Formula & Symmetry & Case & Method & Remark & Result \\
\hline
CrVO4-type VPO4 & Cmcm & at 300 K & r²SCAN+U & - & frequency below which phonons contribute 50% of κ$_L$ in 100 nm grains 139 cm^-1; frequency below which phonons contribute 90% of κ$_L$ in 100 nm grains 297 cm^-1 \\
Ca4 F12 K3 & Im$\bar{3}$, cubic & - & DFT-r2SCAN & - & average volume per atom 18 Å3/atom \\
zinc sulphide & P3m1, trigonal & phosphorus substituting for sulfur (P$_{\mathrm{S}}$), Wyckoff position 1a at (0, 0, 0.09), chemical potentials most favourable to the defect & r²SCAN with HSE06 band edges & - & defect formation energy E^f for a mid-gap Fermi level 0.61 eV \\
Au8 Nb1 & I4/mmm, tetragonal & (210) surface plane & DFT-r2SCAN & - & WF 4.7 eV \\
N2 Ra2 Zn1 & I4/mmm, tetragonal & - & r²SCAN + SOC & - & spin splitting of the valence band 0.00 meV; linear-in-k valence-band spin-splitting parameter 0.00 eV Å; spin splitting of the conduction band 0.00 meV; linear spin-splitting coefficient of the conduction band 0.00 eV Å \\
ordered ZnSiSb$_{0.5}$As$_{1.5}$ & C2, monoclinic & silicon-on-zinc antisite defect (Si$_{\mathrm{Zn}}$) & DFT-HSE06 & further charges may be stable & transition level ε(2+/+) measured from the VBM 0.85 eV; transition level ε(2+/+) measured down from the CBM 0.53 eV; transition level ε(+/0) measured from the VBM 1.01 eV; transition level ε(+/0) measured down from the CBM 0.37 eV \\
As4 Ni1 Pd3 Ti3 & Pm, monoclinic & - & DFT-r2SCAN & - & shortest Ni–As bond length 2.35 Å; shortest Pd–As bond length 2.44 Å; shortest Ti–As bond length 2.48 Å \\
Cu3 La1 O12 Pd4 & Im$\bar{3}$, cubic & - & DFT-r2SCAN & - & Weiss temperature θ$_W$ -58 K \\